AgCu8 (C2/m) / EAM (force field) / ΔE (vs. P-31m phase) -4.38 meV per atom